First-principles data

r2SCAN+rVV10 with HSE06 band edges gives interstitial H in YScSe3 (space group C2/m) a (1+/1−) level relative to the valence band maximum of 1.20 eV and a (1+/1−) level's depth below the conduction band minimum of 0.24 eV.
r2SCAN predicts that SrCa2Cu9 (space group R-3m) (-3% biaxial strain in the (0001) plane, other dimensions held) (remark: doubtful) has an energy difference ΔE with respect to the unstrained lattice of 18.29 meV/atom.
r2SCAN shifted to the HSE06 gap predicts that Cu2ZnSiTe2S2 (space group C2) has a calculated E_onset − E_g of 0.10 eV, a direct absorption edge (α = 10 μm⁻¹) of 2.66 eV, a coefficient of direct absorption for 589 nm light of 2.6 per μm and an ideal PCE at 0.5 μm absorber thickness (direct transitions only) of 23.6 %.
r2SCAN+U predicts that EuNpO4 (space group R-3m) has an intensity reflection coefficient at 450 nm of 22 %, an intensity reflection coefficient at 550 nm of 23 %, an intensity reflection coefficient at 633 nm of 24 % and an intensity reflection coefficient at 650 nm of 24 %.